First-principles data

As3 Ca2 Mg5 N2 (I4/mmm) / DFT-r2SCAN / CIELAB lightness 50 / CIELAB a* -2 / CIELAB b* (+ yellow, − blue) -13 / colour coordinate C* (CIELAB) 13
H2 O7 P2 Yb1 (C2/c) / DFT-r2SCAN / CIELAB lightness 37 / CIELAB a* -5 / CIELAB b* (+ yellow, − blue) 5 / colour coordinate C* (CIELAB) 7
Co1 Cr1 Pt2 (P4/mmm) / DFT-r2SCAN / CIELAB lightness 84 / CIELAB a* 0.00 / CIELAB b* (+ yellow, − blue) 1 / colour coordinate C* (CIELAB) 1
C1 Gd2 I1 (P63/mmc) / DFT-r2SCAN / CIELAB lightness 57 / CIELAB a* 3 / CIELAB b* (+ yellow, − blue) -9 / colour coordinate C* (CIELAB) 10
Ca2 Ni5 Zn5 (Pmmm) / DFT-r2SCAN / CIELAB lightness 80 / CIELAB a* 1 / CIELAB b* (+ yellow, − blue) 10 / colour coordinate C* (CIELAB) 10
Ga12 Pd1 Y3 (P4/mmm) / DFT-r2SCAN / CIELAB lightness 86 / CIELAB a* 0.00 / CIELAB b* (+ yellow, − blue) 0.00 / colour coordinate C* (CIELAB) 0.00
TiCu4ZnAl2 (I41/amd) / DFT-r2SCAN / CIELAB lightness 79 / CIELAB a* 1 / CIELAB b* (+ yellow, − blue) -1 / colour coordinate C* (CIELAB) 1
silicon hexaboride (SiB6) (R-3m) / DFT-r2SCAN / CIELAB lightness 59 / CIELAB a* 0.00 / CIELAB b* (+ yellow, − blue) 17 / colour coordinate C* (CIELAB) 17
Al9 Ba1 Co2 (P6/mmm) / DFT-r2SCAN / CIELAB lightness 81 / CIELAB a* -1 / CIELAB b* (+ yellow, − blue) 4 / colour coordinate C* (CIELAB) 4
MgZr2Zn2 (P4/mbm) / DFT-r2SCAN / CIELAB lightness 80 / CIELAB a* 1 / CIELAB b* (+ yellow, − blue) 5 / colour coordinate C* (CIELAB) 5
Al8 Ca3 Cu3 (C2/m) / DFT-r2SCAN / CIELAB lightness 83 / CIELAB a* 1 / CIELAB b* (+ yellow, − blue) 0.00 / colour coordinate C* (CIELAB) 2
Pt1 Sc1 Zn11 (C2/m) / DFT-r2SCAN / CIELAB lightness 80 / CIELAB a* 5 / CIELAB b* (+ yellow, − blue) 0.00 / colour coordinate C* (CIELAB) 5
Au3 Ba1 Ca1 (Cmcm) / DFT-r2SCAN / CIELAB lightness 74 / CIELAB a* 2 / CIELAB b* (+ yellow, − blue) 6 / colour coordinate C* (CIELAB) 7
BaCa2Pt (Cmcm) / DFT-r2SCAN / CIELAB lightness 78 / CIELAB a* -2 / CIELAB b* (+ yellow, − blue) 14 / colour coordinate C* (CIELAB) 15
Al1 Ni1 Zn2 (P63/mmc) / DFT-r2SCAN / CIELAB lightness 74 / CIELAB a* 3 / CIELAB b* (+ yellow, − blue) -9 / colour coordinate C* (CIELAB) 10
As1 Sc2 Te1 (R3m) / DFT-r2SCAN / CIELAB lightness 68 / CIELAB a* -1 / CIELAB b* (+ yellow, − blue) -1 / colour coordinate C* (CIELAB) 1
Mo4 Ti1 V1 (P4/mmm) / DFT-r2SCAN / CIELAB lightness 82 / CIELAB a* -2 / CIELAB b* (+ yellow, − blue) 2 / colour coordinate C* (CIELAB) 3
rhodium monoboride (RhB) (Pnma) / DFT-r2SCAN / CIELAB lightness 80 / CIELAB a* 1 / CIELAB b* (+ yellow, − blue) 2 / colour coordinate C* (CIELAB) 2
CaRh2Zn9 (I41/amd) / DFT-r2SCAN / CIELAB lightness 82 / CIELAB a* 0.00 / CIELAB b* (+ yellow, − blue) 2 / colour coordinate C* (CIELAB) 2
Mo1 Zn1 (I4/mmm) / DFT-r2SCAN / CIELAB lightness 79 / CIELAB a* -2 / CIELAB b* (+ yellow, − blue) 2 / colour coordinate C* (CIELAB) 2
C2 N1 Nb8 (C2/m) / DFT-r2SCAN / CIELAB lightness 79 / CIELAB a* 0.00 / CIELAB b* (+ yellow, − blue) 1 / colour coordinate C* (CIELAB) 1
Hf5Ga6 (Cmmm) / DFT-r2SCAN / CIELAB lightness 73 / CIELAB a* 2 / CIELAB b* (+ yellow, − blue) 4 / colour coordinate C* (CIELAB) 4
Au4 Ga1 Zn2 (Cmcm) / DFT-r2SCAN / CIELAB lightness 89 / CIELAB a* 1 / CIELAB b* (+ yellow, − blue) 2 / colour coordinate C* (CIELAB) 2
Ga3 Ta1 (I4/mmm) / DFT-r2SCAN / CIELAB lightness 77 / CIELAB a* 2 / CIELAB b* (+ yellow, − blue) -5 / colour coordinate C* (CIELAB) 6